In2Ga6Se7S [Cm], 2D slab, 1L nanosheet by rVV10 => formation energy -0.48 eV/atom
C4H14Li2O12P4 [C2/c], holes by r2SCAN with spin–orbit coupling => Seebeck coefficient at 600 K (doping 1e+18 per cm³) 777 μV/K, Seebeck coefficient at 600 K (doping 1e+19 per cm³) 579 μV/K, Seebeck coefficient at 600 K (doping 1e+20 per cm³) 381 μV/K, Seebeck coefficient at 600 K (doping 1e+21 per cm³) 189 μV/K
Rb2SnSeS2 [C2/m] by r2SCAN+rVV10 => electron mass (at 8° from [10−1]) 0.40 m_e, electron mass (along b) 0.45 m_e, electron mass (at 15° from [101]) 0.61 m_e
LaFeRuP2 [I-4m2] by DFT (r2SCAN) (remark: metallic, and in good metals electrons carry most of the heat) => bulk over shear modulus 1.65, longitudinal sound speed 5.19 km/s, transverse sound speed 3.00 km/s, mean sound speed 3.33 km/s, Debye temperature 386 K, minimum lattice thermal conductivity 0.94 W/(m K)
Ca3Au4Sn [R-3m] by DFT (r2SCAN) => states at Fermi level with spin-orbit coupling 0.43 per eV per atom
Al2CTe [I-42d] by r2SCAN with spin–orbit coupling (remark: The undoped crystal's own electrons and holes change the coefficient by 10 μV/K or more up to 10¹⁸ per cm³ at 900 K, and the second set's often at heavier doping and lower temperature too. Those values hang on the gap, and on giving electrons and holes the same relaxation time. r2SCAN usually makes a gap too narrow. HSE06 gives these bands a gap of 1.26 eV) => undoped carriers of each sign (600 K) 3.6e+15 per cm³, undoped carriers of each sign (900 K) 1.8e+17 per cm³
Nb4Co3Ir [I4/mmm], uniaxially strained by -4.5% along [110], zero transverse strain by PET-MAD-S 1.6 (machine-learned potential) => lowest optical phonon at the zone centre (negative if imaginary) 47.58 cm⁻¹
C10H6Br4Cl2HgN2 [P-4b2] by r2SCAN+rVV10 shifted to the HSE06 gap => refractive index at 589 nm (across c) 2.02, refractive index at 589 nm (along c) 1.78
PtCuSn2 [P-3m1] by DFT (r2SCAN) => shear modulus 38.1 GPa, Young's modulus 102 GPa, Poisson ratio 0.34, density 10.6 g/cm³, hydrostatic bulk modulus 109 GPa, universal anisotropy index 1.0
CrN (chromium nitride) [P-6m2] by DFT (r2SCAN) => reflectance (450 nm) 44 %, reflectance (550 nm) 46 %, reflectance (633 nm) 47 %, reflectance (650 nm) 47 %
Lu2AlSi2 [Immm] by hybrid DFT (HSE06) => lowest optical phonon at the zone centre (negative if imaginary) 97.39 cm⁻¹
a-SiMgBCaOxNy (Si:Mg:B:Ca = 54:27:10:9, O:N = 77:23) by r2SCAN+rVV10 (remark: a learned potential made the glass) => longitudinal speed of sound 6.84 km/s, transverse speed of sound 3.81 km/s
C8H6N6O5 [P-1] by r2SCAN+rVV10 => hole mass (at 13° from [101]) 4.6 m_e, hole mass (at 12° from the normal to the ac plane) 8.6 m_e, hole mass (at 29° from the normal to the bc plane) 22 m_e
Cs2SrCrCl6 [I4/mmm] by r2SCAN+U+rVV10 => hole mass (in the ab plane) 16 m_e, hole mass (along c) 0.87 m_e
YCo2Ga5 [Immm] by DFT (r2SCAN) => shear modulus 44.9 GPa, Young's modulus 118 GPa, Poisson ratio 0.31, density 7.22 g/cm³, hydrostatic bulk modulus 104 GPa, universal anisotropy index 0.39
NiCoIr2O6 [P-1] by r2SCAN+U => density 8.90 g/cm³, energy above competing phases 262 meV/atom
LaScIn4 [P6/mmm] by DFT (PBEsol) => shear modulus (Hill average) 33.60 GPa, Young's modulus (Hill average) 85.70 GPa, elastic constant C11 101.2 GPa, elastic constant C12 55.29 GPa, elastic constant C13 41.04 GPa, elastic constant C33 96.75 GPa
Tl5I2Br3 [C2/m] by hybrid DFT (HSE06) => calculated least direct gap 2.59 eV, calculated band gap with spin-orbit coupling 2.33 eV, calculated least direct gap with spin-orbit coupling 2.33 eV
HfZrSnS6 [Cm], -1% biaxial strain in the (001) plane by r2SCAN+D3(BJ) => longest distance from Zr to its first shell of neighbours 2.638 Å, strain normal to the (001) plane 0.552 %
C30H18CuN2O8Re2S10 [P-1] by r2SCAN+rVV10 => energy above hull 305 meV/atom, cohesive energy 5.17 eV/atom, density 2.45 g/cm³, formation energy with spin-orbit coupling -0.146 eV/atom
Y3Zn7Ga4 [C2/m] by DFT (r2SCAN) => permittivity at 633 nm (ε1) -3.7, permittivity at 633 nm (ε2) 26
NbMn2(100) surface [I4/mmm] by r2SCAN+rVV10 => work function 3.79 eV
LaInO3(100) (Pnma)/PbTe(110) (Fm-3m) interface by r2SCAN+rVV10 => work of separation 0.652 J/m², shortest distance across 2.39 Å, interface dipole -0.427 eV
BaCa4Se5 [C2/m] by r2SCAN+rVV10 and r2SCAN => strongest infrared line 172 cm-1, strongest infrared line's intensity 625 km/mol, total infrared intensity 2797 km/mol, highest polar longitudinal frequency 254 cm-1